First-principles data

compound & space group & system & method & remark & result & measured \\
\hline
Ba$_{2}$Mn$_{2}$O$_{5}$ & I4/mmm, #139 & - & r²SCAN+U & - & magnetisation 0.00 T; lead of parallel spins over the best other order -11 meV per magnetic atom & - \\
antifluorite lithium selenide & - & - & PBEsol & - & lowest optical phonon at the zone centre (negative if imaginary) 288.9 cm⁻¹; mean lattice thermal conductivity at 300 K 11.28 W/(m K); mean lattice thermal conductivity at 300 K with a single isotope of each element 12.38 W/(m K) & - \\
PbSnSe2 & R-3m & - & r2SCAN & - & shear modulus 31 GPa; Young's modulus 77 GPa & - \\
cubic rubidium telluride & - & - & GW (G₀W₀@LDA) & - & calculated band gap 3.21 eV & Rb2Te (phase not stated): band gap 3.3 eV \\
Al-doped 4H-SiC (10^20.2 cm⁻³) grown at 2100 °C with an anion share of 0.8 & - & - & VASP (PBEsol with hybrid band edges) & in holes, at the solubility limit & log10 of the doping limit per cm³ 17.71 & - \\
NaMn$_{2}$FeO$_{4}$ & I$\bar{4}$, #82 & - & r²SCAN+U & - & formation energy -1.85 eV per atom & - \\
GdAgGe & P$\bar{6}$2m, #189 & - & r²SCAN+rVV10 & - & density 9.00 g/cm³; energy above competing phases -59 meV/atom; cohesive energy 4.53 eV/atom; states at Fermi level 0.11 per eV per atom & - \\
R8 Ge & R-3 & (10-10) surface, 9.3 Å film, hydrogen-capped & PBEsol & - & distance between the film's outermost nuclei other than H 9.617 Å; shortest distance between two atoms other than H 2.430 Å & - \\
chalcopyrite zinc silicon phosphide & - & - & r2SCAN & - & electronic permittivity by r2SCAN 9.49 & electronic permittivity 9.26 (in the basal plane, 300 K, infrared reflectivity) \\
BaCo$_{2}$In$_{6}$Ga$_{3}$ & P6/mmm, #191 & - & r2SCAN & - & formation energy -0.28 eV per atom & - \\
zinc-blende gallium arsenide & - & - & GW (G₀W₀@PBE) & - & calculated smallest direct gap 0.995 eV & band gap 1.4 eV (zincblende) \\
Ni(OH)3 & P1 & - & r²SCAN+U+rVV10 & - & density 3.90 g/cm³; energy above competing phases 33 meV/atom & - \\